DFT results

[r²SCAN] Sn3ZnNi4Y2 (space group P-4m2): cell volume per atom = 18 Å3/atom
[r²SCAN] Ga8As7P (space group F-43m): occupied As 4p band centre relative to the VBM = -3.04 eV, occupation n_3p per P atom = 3.7, occupied P 3p band centre relative to the VBM = -3.38 eV
[v2-sregTM] Sc5SiSe4S (space group C2/m), under biaxial strain of -2% in the (001) plane: density of states within about 0.4 eV of the Fermi energy = 0.235 states/eV per atom
[r²SCAN] MgAs4 (space group P41212), temperature: 300 K: κL ∥ a (within one 100 nm grain) = 2.1 W/m·K, κL along b in a single 100 nm grain = 2.1 W/m·K, c-axis lattice thermal conductivity of a single 100 nm grain = 1.7 W/m·K
[r2SCAN+rVV10 shifted to the HSE06 gap] Cm2GeBr2 (space group P-3m1): theoretical energy difference ΔE (absorption onset minus band gap) = 0.18 eV, E_onset (direct absorption, α = 10/μm) = 0.86 eV, coefficient of direct absorption for 589 nm light = 18 per μm, maximum theoretical PV efficiency for a 0.5-micrometer-thick absorber (direct absorption only) = 14.7 %
[r²SCAN] Sc4Ni2CuAg (space group R-3m): reflectance dip wavelength = 400 nm, dip reflectivity R_dip = 35 %
[r2SCAN with HSE06 band edges] HgCu2GeSeS3 (space group Cm), substitutional nickel on the copper site: unpaired-electron count n_unp at a net charge of +1 = 2, unpaired-electron count n_unp at a net charge of 0 = 1
[HSE06] Ba2AgAuAs2 (space group P-6m2): theoretical band gap = 0.0 eV